Simulation summary

* elpasolite Cs₂NaScF₆ (Fm3̄m): r2SCAN with HSE06 band edges (remark: only lower bounds) p-type Fermi-level pinning energy relative to the valence band maximum 0.48 eV, depth of the n-type pinning level below E_C 0.90 eV
* indium(III) fluoride (R3̄c): r2SCAN with HSE06 band edges (remark: only lower bounds) p-type Fermi-level pinning energy relative to the valence band maximum 0.55 eV, depth of the n-type pinning level below E_C -0.50 eV
* niobium trisulphide-I (P1̄): r2SCAN+rVV10 with HSE06 band edges p-type Fermi-level pinning energy relative to the valence band maximum 0.04 eV, depth of the n-type pinning level below E_C -0.28 eV
* RuGa₂ (Fddd): r2SCAN with HSE06 band edges p-type Fermi-level pinning energy relative to the valence band maximum -1.04 eV, depth of the n-type pinning level below E_C 0.11 eV
* Ba2AgSi3 (Fddd): r2SCAN with HSE06 band edges p-type Fermi-level pinning energy relative to the valence band maximum -0.60 eV, depth of the n-type pinning level below E_C -0.99 eV
* gallium orthovanadate (C2/m): r2SCAN with HSE06 band edges (remark: only lower bounds) p-type Fermi-level pinning energy relative to the valence band maximum 2.15 eV, depth of the n-type pinning level below E_C 0.41 eV
* Mg2B2O5 (P-1): r2SCAN with HSE06 band edges (remark: only lower bounds) p-type Fermi-level pinning energy relative to the valence band maximum 0.58 eV, depth of the n-type pinning level below E_C 1.55 eV
* CsTmZnSe₃ (Cmcm): r2SCAN+rVV10 with HSE06 band edges p-type Fermi-level pinning energy relative to the valence band maximum -0.43 eV, depth of the n-type pinning level below E_C 0.66 eV
* Ca₃AlP₃ (Pnma): r2SCAN with HSE06 band edges p-type Fermi-level pinning energy relative to the valence band maximum 0.08 eV, depth of the n-type pinning level below E_C -0.42 eV
* ZnGaAsS (R3m): r2SCAN with HSE06 band edges p-type Fermi-level pinning energy relative to the valence band maximum -0.39 eV, depth of the n-type pinning level below E_C 0.42 eV
* cuprous nitride (Pm3̄m): r2SCAN with HSE06 band edges p-type Fermi-level pinning energy relative to the valence band maximum 0.62 eV, depth of the n-type pinning level below E_C -0.45 eV
* stannite-type Cu₂ZnSiTe₄: r2SCAN+rVV10 with HSE06 band edges p-type Fermi-level pinning energy relative to the valence band maximum -0.13 eV, depth of the n-type pinning level below E_C 0.70 eV
* SrCu₂O₂ (I4₁/amd): r2SCAN with HSE06 band edges p-type Fermi-level pinning energy relative to the valence band maximum 0.00 eV, depth of the n-type pinning level below E_C 1.71 eV